First-principles data

1. MgYHgIn (space group No. 44): PET-MAD-S 1.6 (machine-learned potential) unit cell volume 188.6 Å³, number of atoms in the cell 8
2. MgCo2B2 (space group No. 139): SevenNet-l3i5 (machine-learned potential) unit cell volume (Z = 2) 104.7 Å³
3. TiCo5As (space group No. 123): DFT (PBEsol) unit cell volume (7 atoms) 82.71 Å³, volume per atom 11.82 Å³
4. Si2CGe (space group No. 160): DFT (PBEsol) unit cell volume (hexagonal axes) 177.8 Å³, number of atoms in the cell 12
5. Zn3Al2Te6 (space group No. 5): r2SCAN+rVV10 cell volume V 651.2 Å³, number of atoms in the cell 22
6. MgZn2O3 (space group No. 156): DFT (LDA) unit cell volume 137.2 Å³, number of formula units Z 2, volume per atom 11.44 Å³
7. Ni4Rh5Cu (space group P4/mmm): DFT (r2SCAN) unit cell volume (10 atoms) 122.8 Å³
8. Zr2Nb4Pb (space group No. 139): DFT (r2SCAN) unit cell volume (Z = 2) 282.1 Å³
9. Sn4S5Te3 (space group No. 8): DFT (PBEsol) volume of the conventional unit cell 633.4 Å³, number of formula units Z 2
10. CoRu (space group No. 51): DFT (r2SCAN) conventional cell volume 48.52 Å³, number of formula units Z 2, volume per atom 12.13 Å³
11. half-Heusler DyPtSb: DFT (PBEsol) unit cell volume 279.2 Å³, number of formula units Z 4, volume per atom 23.27 Å³
12. C16H10N4O4 (space group No. 2): r2SCAN+rVV10 unit cell volume (Z = 2) 718.8 Å³
13. Sr (space group Im-3m): PET-OMat-S (machine-learned potential) volume of the conventional unit cell (2 atoms) 107.5 Å³
14. Ta3Au4 (space group No. 139): DFT (PBEsol) cell volume 240.7 Å³, number of atoms in the cell 14
15. CuAl (space group No. 221): DFT (PBEsol) conventional cell volume 25.90 Å³, number of formula units Z 1, volume per atom 12.95 Å³
16. Ca4AsSe2Cl (space group No. 139): TPSS unit-cell volume 419.6 Å³, number of atoms in the cell 16
17. Sr2NiMnO6 (space group No. 225): r2SCAN+U volume of the conventional unit cell 451.6 Å³, number of atoms in the cell 40, volume per atom 11.29 Å³
18. Ti5C2N3 (space group R-3m): DFT (PBEsol) unit cell volume (hexagonal axes, Z = 3) 285.9 Å³, volume per atom 9.530 Å³
19. B5AlN4P2 (space group No. 146): DFT (r2SCAN) volume of the conventional unit cell (hexagonal axes) 322.3 Å³, number of atoms in the cell 36, volume per atom 8.953 Å³
20. MgYNO (space group No. 26): vdW-DF3-opt2 volume of the conventional unit cell 115.1 Å³, number of formula units Z 2
21. Bi8In7AlO24 (space group No. 1): r2SCANh unit cell volume (40 atoms) 555.2 Å³, volume per atom 13.88 Å³
22. europium disilicide (space group No. 191): PBEsol+U (remark: not the ground state) volume of the conventional unit cell 61.17 Å³, number of atoms in the cell 3
23. GaAlPSb (space group No. 17): PBEsol+D3(BJ)+SOC cell volume 188.5 Å³, number of atoms in the cell 8
24. Fe2Ge3 (space group No. 116): revPBE conventional cell volume 281.6 Å³, number of atoms in the cell 20